Computed values

LaLiTe2 (Pmmn) by r2SCAN+rVV10 → formation energy relative to the convex hull 24 meV per atom, cohesive energy of the solid 4.31 eV per atom, density ρ 5.38 g/cm3, E_form (SOC) -1.590 eV per atom
Br3EuK (R-3) by r2SCAN+rVV10 → formation energy relative to the convex hull 53 meV per atom, cohesive energy of the solid 3.71 eV per atom, density ρ 3.81 g/cm3